{"compound": "monoclinic Ga1 La2 N3", "space_group": "C2/c, no. 15", "method": "r²SCAN+rVV10", "unit cell volume (48 atoms) [Å³]": 739.7}
{"compound": "tetragonal Ga1 Ge1 Ru2", "space_group": "P4/mmm, no. 123", "method": "r²SCAN", "unit-cell volume [Å³]": 54.04, "number of formula units Z": 1, "volume per atom [Å³]": 13.51}
{"compound": "layered LiVO2", "space_group": "R-3m, no. 166", "method": "revPBE", "volume of the conventional unit cell (hexagonal axes) [Å³]": 109.1, "number of atoms in the cell": 12}
{"compound": "cubic Co3 Pt1", "space_group": "Pm-3m, no. 221", "method": "PET-OMat-S (machine-learned potential)", "unit cell volume (4 atoms) [Å³]": 48.69, "volume per atom [Å³]": 12.17}
{"compound": "Hf2N", "space_group": "P-3m1", "method": "r²SCAN", "volume of the conventional unit cell [Å³]": 46.52, "number of formula units Z": 1, "volume per atom [Å³]": 15.51}
{"compound": "rhombohedral Hg1 Pb4 Se3 Te2", "space_group": "R3m, no. 160", "method": "PET-OMat-S (machine-learned potential)", "cell volume V (hexagonal axes, Z = 3) [Å³]": 929.0, "volume per atom [Å³]": 30.97}
{"compound": "Mo3Al2Si4", "space_group": "C2", "method": "r²SCAN", "unit cell volume (Z = 2) [Å³]": 249.8}
{"compound": "spinel MgCr2O4", "method": "vdW-DF3-opt2", "unit-cell volume (56 atoms) [Å³]": 577.9}